Simulation summary

[HSE06] Bi2MgO5 [Pbca, No. 61], Mg vacancy (remark: further charges may be stable): transition level above valence band (+3/+2) = 0.89 eV, transition level below conduction band (+3/+2) = 0.77 eV, transition level above valence band (+2/-2) = 0.93 eV, transition level below conduction band (+2/-2) = 0.74 eV